Calculated properties

* In4S5 (C2/m): r2SCAN magnetic moment 0.00 μB/formula unit
* MgCoSnF6 (P312): r²SCAN+U magnetic moment 0.00 μB per formula unit
* Cu12CdZn5Ge5PoSe24 (C2): HSE06 net moment 0.00 μB/formula unit
* HfTi3N4 (Pm-3m): r2SCAN magnetic moment per formula unit 0.00 μB
* MgZnBeS3 (Pca21): r²SCAN+rVV10 total magnetic moment 0.00 μB/formula unit
* MnNi4 (Cmmm): r²SCAN+rVV10 net magnetic moment 6.26 μB/formula unit
* Co7RuNi2 (P3m1): r2SCAN (remark: another spin order may be lower) net moment 13.77 μB/formula unit
* MgZn3Se4 (I-42m): r²SCAN+rVV10 total spin moment per formula unit 0.00 μB
* Fe3CoB2 (Cmcm): r2SCAN magnetic moment 8.20 μB per formula unit
* CsBaHf6N9 (P312): r2SCAN net magnetic moment 0.00 μB per formula unit
* KNiGe (P4/nmm): r²SCAN+rVV10 (remark: the magnetic order is undecided) magnetic moment 0.16 μB per formula unit
* CrCl (P2/c): r²SCAN+U magnetic moment 0.00 μB/formula unit
* Na2FeF4 (Pbam): r2SCAN (remark: the magnetic order is undecided) net magnetic moment 4.00 μB per formula unit
* MgZn2-type ScFe2: r2SCAN magnetic moment 3.43 μB per formula unit
* MgFe3Cr2V(PO4)6 (P1): r²SCAN+U total spin moment 3.00 μB per formula unit
* Ba3FeN3 (P63/m): r2SCAN total magnetic moment per formula unit 0.00 μB
* AgV(SO4)2 (C2/m): r²SCAN+U total magnetic moment 2.00 μB per formula unit
* HfGe (Pnma): r2SCAN magnetic moment per formula unit 0.00 μB
* Mg4SiN4 (P21/m): r2SCAN net magnetic moment 0.00 μB/formula unit
* LiNi2Sn (Pm-3m): r2SCAN total spin moment 0.00 μB per formula unit
* CrTiHfN3 (Imm2): WC (remark: another spin order may be lower) magnetic moment 2.18 μB/formula unit
* ScCoSn (Pnma): r2SCAN total spin moment 0.00 μB per formula unit
* Co9CuPd2 (Immm): r2SCAN (remark: another spin order may be lower) magnetic moment per formula unit 18.04 μB
* La3NpP2N8 (P-3m1): r2SCAN total spin moment per formula unit 0.00 μB
* Bi2S (P-3m1): r2SCAN net moment per formula unit 0.00 μB
* Ni2Pd5Cu4Au (P4/mmm): PBEsol net moment 0.00 μB/formula unit
* Tl2Cr3O12 (R-3): r²SCAN+U magnetic moment 0.00 μB/formula unit
* MgMnO3 ilmenite: r²SCAN+rVV10 net moment 0.00 μB per formula unit
* HoS (Fm-3m): r2SCAN (remark: other calculations of this phase find no net moment) net magnetic moment per formula unit 3.60 μB
* U4Co3Ni (P-4m2): r2SCAN net magnetic moment 5.0 μB per formula unit
* Co2AgTi (P-6m2): optB88-vdW (remark: another spin order may be lower) total magnetic moment per formula unit 0.87 μB
* Cs2MnS2 (Ibam): r2SCAN total magnetic moment 0.00 μB per formula unit